| compound | symmetry | functional | result |
|---|---|---|---|
| Nb2 S1 Sn1 | Imm2, orthorhombic | DFT-PBEsol | conventional cell volume 143.8 Å³; number of formula units Z 2 |
| scandium orthotantalate | Cmmm, orthorhombic | DFT (LDA) | conventional cell volume 137.8 Å³; number of atoms in the cell 12 |
| Ga3 N7 Sc4 | C2/m, monoclinic | DFT-PBEsol | conventional cell volume 292.7 Å³; number of formula units Z 2; volume per atom 10.45 Å³ |
| Cs2 Sb1 | Pnma, orthorhombic | r2SCAN-L | conventional cell volume 1187 Å³; number of atoms in the cell 24 |
| Mg2 Ni1 Se4 | Imma, orthorhombic | BEEF-vdW | conventional cell volume 642.2 Å³; number of atoms in the cell 28 |
| silver(III) fluoride | Pnma, orthorhombic | PET-MAD-S 1.6 (machine-learned potential) | conventional cell volume 248.0 Å³; number of formula units Z 4 |
| CaPb2SnS4 | P2/m | MACE-MPA-0 (machine-learned potential) | conventional cell volume (Z = 1) 207.6 Å³; volume per atom 25.96 Å³ |
| Ca15CuO16 | Immm | r2SCAN0 | conventional cell volume 855.0 Å³; number of formula units Z 2 |
| C1 N1 Ta1 Zr1 | P4/mmm, tetragonal | PET-MAD-S 1.6 (machine-learned potential) | conventional cell volume 46.73 Å³; number of atoms in the cell 4 |
| Ba1 O2 Sr1 | P4/mmm, tetragonal | rigid-ion Morse (force field) | conventional cell volume 76.11 Å³; number of formula units Z 1; volume per atom 19.03 Å³ |
| La2 O5 Pd2 | P42/m, tetragonal | SCAN+rVV10 | conventional cell volume 249.8 Å³; number of atoms in the cell 18 |
| Bi2 Cd1 Hf1 O6 | Pc, monoclinic | DFT-HSE06 | conventional cell volume 291.6 Å³; number of formula units Z 2; volume per atom 14.58 Å³ |
| H1 Mg1 P1 | Pnma, orthorhombic | DFT-HSE06 | conventional cell volume 217.1 Å³; number of atoms in the cell 12; volume per atom 18.09 Å³ |
| In1 Ti1 | P4/mmm, tetragonal | DFT-r2SCAN | conventional cell volume (2 atoms) 38.32 Å³ |
| iridium ditelluride | Pa-3, cubic | DFT-PBE | conventional cell volume (Z = 4) 279.8 Å³ |
| Au1 Ni1 Pd1 Sn2 | P3m1, trigonal | MACE-MPA-0 (machine-learned potential) | conventional cell volume (5 atoms) 94.37 Å³ |
| Cs5 Fe4 S9 | Immm, orthorhombic | DFT-r2SCAN | conventional cell volume (Z = 2) 1126 Å³ |
| rocksalt vanadium(IV) carbide | - | DFT-PBEsol | conventional cell volume (Z = 4) 70.52 Å³ |
| Bi3 Te6 Y1 | R3m, rhombohedral | HSE06+D3 | conventional cell volume (hexagonal axes, 30 atoms) 970.5 Å³ |
| purple plague (AuAl2) | Fm-3m | DFT-PBEsol | conventional cell volume (Z = 4) 219.5 Å³ |
| Ag1 Pd2 Zn1 | Fm-3m, cubic | MACE-MPA-0 (machine-learned potential) | conventional cell volume (Z = 4) 250.7 Å³; volume per atom 15.67 Å³ |
| titanium(IV) telluride | R-3m, rhombohedral | r2SCAN+rVV10 | conventional cell volume (hexagonal axes, Z = 3) 273.6 Å³ |
| Li1 N1 S3 | R-3c, rhombohedral | revPBE+D3(BJ) | conventional cell volume (hexagonal axes, 30 atoms) 474.9 Å³ |
| Hg4 Mg1 Se1 Te4 | Imm2, orthorhombic | DFT-HSE06 | conventional cell volume 670.9 Å³; number of formula units Z 2 |